First-principles data

compound; space group; case; functional; ΔE_PBE vs. competing-phase mixture [meV atom⁻¹]
Mg2Cu2ZnSi; Cmcm; compare: mixture; PBE against the same mixture; 16